Calculated properties

| crystal | symmetry | functional | remark | net magnetic moment [μB/formula unit] |
|---|---|---|---|---|
| (NH4)3Si4H8Cl3 | P2 | r2SCAN+rVV10 | - | 0.00 |
| Au2Be3 | Cmcm | r2SCAN meta-GGA | - | 0.00 |
| La2MnZn3Ge4 | P-4m2 | r2SCAN meta-GGA | - | 0.00 |
| Cs24PdTh12Se35 | Cm | HSEsol | - | 0.00 |
| FeNbTe4 | P2/m | DFT-LDA | another spin order may be lower | 0.82 |
| Li2GeO3 | P-1 | r2SCAN meta-GGA | - | 0.00 |
| PbF2 | P6_3/mmc | r2SCAN+rVV10 | - | 0.00 |
| FeB | Cmcm | rev-vdW-DF2 | - | 1.28 |
| Zn5In2S8 | I-4m2 | DFT-LDA | - | 0.00 |
| K2Li3AuO4 | C2/m | r2SCAN meta-GGA | - | 0.00 |
| LiBaYO3 | Cmcm | r2SCAN+rVV10 | - | 0.00 |
| Cs3Rb(SO4)Te | Pmc2_1 | HSE06 hybrid DFT | - | 0.00 |
| Cu2NiGeO5 | C2/m | r2SCAN+U | the magnetic order is undecided | 2.00 |
| Si4B2O11 | I-4m2 | DFT (PBE) | - | 0.00 |
| LuAsO4 | Cmcm | r2SCAN meta-GGA | - | 0.00 |
| LiSbSi2O6 | Cc | r2SCAN meta-GGA | - | 0.00 |